## Nb2W3Mo4 (space group P-3m1)
r²SCAN+SOC results
ΔEf: -0.09 eV atom⁻¹

## FeCo3Ge (space group Cmcm)
r²SCAN results
ΔEf: -0.13 eV atom⁻¹

## LiY2IrO6 (space group P21/c)
r²SCAN results
ΔEf: -2.60 eV atom⁻¹

## TlDy2CuS4 (space group Cmcm)
r²SCAN results
ΔEf: -1.69 eV atom⁻¹

## chalcopyrite In0.5Ga0.5P
r²SCAN results
ΔEf: -0.43 eV atom⁻¹

## YbAgGe (space group P-62m)
r²SCAN, corrected for spin-orbit coupling results
ΔEf: -0.59 eV atom⁻¹

## Zr4TiC2Se (space group P-6m2)
MACE-MPA-0 (machine-learned potential) results
ΔEf: -0.76 eV atom⁻¹

## LaY5Bi6 (space group C2/m)
GGA-PBEsol results
ΔEf: -0.97 eV atom⁻¹

## Mg2LaPt2 (space group I4/mmm)
r²SCAN results
ΔEf: -0.97 eV atom⁻¹

## Ni4Rh (space group I4/m)
r²SCAN results
ΔEf: 0.00 eV atom⁻¹

## TlAuH2Cl8 (space group P-1)
r²SCAN+rVV10 results
ΔEf: -0.67 eV atom⁻¹

## Fe5Ni3 (space group P4/mmm)
r²SCAN results
ΔEf: -0.03 eV atom⁻¹